First-principles data

Formula & Space group & System & Functional & Result \\
\hline
Mn1 Ni2 Pt1 & P4/mmm & - & r2SCAN & E_above_hull 22 meV per atom; cohesive energy of the solid 4.91 eV atom⁻¹; total density of states (TDOS) at E$_{F}$ 0.47 per eV per atom; γ$_{band}$ 4.44 mJ/(mol K²); theoretical density 12.15 g/cm^3; DFT+SOC formation energy -0.352 eV atom⁻¹ \\
Sr2NdSbO6 & P21/c & - & r2SCAN & isochoric heat capacity C$_{V}$ at T = 50 K 43 J/(mol K); isochoric heat capacity C$_{V}$ at T = 100 K 101 J/(mol K); isochoric heat capacity C$_{V}$ at T = 200 K 170 J/(mol K); isochoric heat capacity C$_{V}$ at T = 298 K 204 J/(mol K); isochoric heat capacity C$_{V}$ at T = 600 K 236 J/(mol K); isochoric heat capacity C$_{V}$ at T = 1000 K 244 J/(mol K) \\
LuCuO2 & R-3m & element: Cu & harmonic phonons in HSE06 (as a correction to r²SCAN's) & upper edge divided by lower edge of the lowest-frequency gap in the HSE06 phonon spectrum (set to 1 without a gap) 1.08; vibrational zero-point energy (ZPE) with the HSE06 hybrid functional 55.2 meV per atom; phonon entropy at 298 K calculated with the HSE06 hybrid functional 101.6 J/(mol K); lattice heat capacity at 298 K from HSE06 harmonic phonons 81.2 J/(mol K); copper phonon band centre (HSE06 hybrid functional) 164 cm^-1; Cu mean force constant ⟨F⟩ from HSE06 177 N/m \\
Co1 Ir2 Mo1 & Cmcm & - & r2SCAN & E_above_hull 33 meV per atom; cohesive energy of the solid 6.39 eV atom⁻¹; total density of states (TDOS) at E$_{F}$ 0.52 per eV per atom; γ$_{band}$ 4.92 mJ/(mol K²); theoretical density 16.43 g/cm^3; DFT+SOC formation energy -0.238 eV atom⁻¹ \\